First-principles data

compound; space group; functional; magnetic moment [μB per formula unit]
AlRuO4; I41md; HSE06; 0.00
LaI₂Br; Cmc2₁; HSE06+D3; 0.00